hexagonal ScBC (P63/mmc), compare: mixture
functional: RPBE against the same mixture relaxed again
RPBE energy relative to the mixture of competing phases: 48 meV/atom